{"compound": "Rh5CuAl6", "space_group": "Immm", "method": "r²SCAN", "cell volume V (Z = 2) [Å³]": 316.8}
{"compound": "GdAg3", "space_group": "I4/mmm", "method": "r²SCAN", "unit cell volume (Z = 2) [Å³]": 164.6}
{"compound": "AsTeSe2", "space_group": "P1", "method": "r²SCAN", "cell volume V [Å³]": 293.7, "number of atoms in the cell": 8}
{"compound": "TaS2", "space_group": "R-3m", "method": "r2SCAN+D3(BJ)", "unit cell volume (hexagonal axes, 18 atoms) [Å³]": 351.9}
{"compound": "In4Ga2PAs5", "space_group": "C2", "method": "PBE+D3(BJ)", "cell volume V [Å³]": 630.9, "number of formula units Z": 2}
{"compound": "Li2PbSnCl6", "space_group": "R3", "method": "r²SCAN", "unit-cell volume (hexagonal axes) [Å³]": 743.8, "number of atoms in the cell": 30}
{"compound": "RuB2", "space_group": "Pmmn", "method": "r²SCAN", "conventional cell volume (6 atoms) [Å³]": 53.82, "volume per atom [Å³]": 8.970}
{"compound": "L12 LuAl3", "space_group": "Pm-3m", "method": "GGA-PBEsol", "conventional cell volume (Z = 1) [Å³]": 71.25, "volume per atom [Å³]": 17.81}
{"compound": "Hf6Ge7Se7", "space_group": "Amm2", "method": "r²SCAN", "unit-cell volume (Z = 2) [Å³]": 784.8}
{"compound": "Tm4S3", "space_group": "Cmmm", "method": "r²SCAN", "unit-cell volume [Å³]": 305.5, "number of formula units Z": 2, "volume per atom [Å³]": 21.82}
{"compound": "Zr3AlC", "space_group": "Cmcm", "method": "PET-OMat-S (machine-learned potential)", "unit-cell volume (20 atoms) [Å³]": 362.4, "volume per atom [Å³]": 18.12}
{"compound": "SrLa2O4", "space_group": "Fd-3m", "method": "r2SCAN+rVV10", "volume of the conventional unit cell (56 atoms) [Å³]": 1089}
{"compound": "Ti4RhAl3", "space_group": "P1", "method": "HSE", "conventional cell volume (8 atoms) [Å³]": 126.5, "volume per atom [Å³]": 15.81}
{"compound": "K2BaPtO4", "space_group": "I-4m2", "method": "MACE-MPA-0 (machine-learned potential)", "unit-cell volume [Å³]": 294.6, "number of formula units Z": 2}
{"compound": "BiPS4", "space_group": "Cmcm", "method": "r²SCAN", "unit cell volume [Å³]": 630.7, "number of atoms in the cell": 24}
{"compound": "In2GaAlO6", "space_group": "Cm", "method": "PBE+D3", "volume of the conventional unit cell [Å³]": 239.0, "number of formula units Z": 2}
{"compound": "Ga2Al2N2AsP", "space_group": "P2", "method": "MACE-MPA-0 (machine-learned potential)", "remark": "doubtful: it relaxed to a cell whose proportions differ from the given one's by over 8%", "unit-cell volume (8 atoms) [Å³]": 126.3, "volume per atom [Å³]": 15.78}
{"compound": "Li2SrPH", "space_group": "Cmcm", "method": "HSE", "conventional cell volume [Å³]": 322.2, "number of atoms in the cell": 20}
{"compound": "IrPtCu6", "space_group": "P-6m2", "method": "GGA-PBEsol", "volume of the conventional unit cell [Å³]": 98.01, "number of atoms in the cell": 8}
{"compound": "Y2Pt6B", "space_group": "Fm-3m", "method": "r2SCAN+rVV10", "unit cell volume (Z = 4) [Å³]": 581.9}
{"compound": "LaBi2Sb", "space_group": "C2/m", "method": "DFT-LDA", "volume of the unit cell [Å³]": 232.4, "number of formula units Z": 2}
{"compound": "Fe3O5", "space_group": "C2/c", "method": "r2SCAN+U", "unit cell volume (Z = 4) [Å³]": 329.3}
{"compound": "PdAu", "space_group": "Pm-3m", "method": "GGA-PBE", "unit cell volume (Z = 1) [Å³]": 33.34}
{"compound": "CdGeI4", "space_group": "C2/m", "method": "r2SCAN+rVV10", "conventional cell volume [Å³]": 428.6, "number of atoms in the cell": 12, "volume per atom [Å³]": 35.72}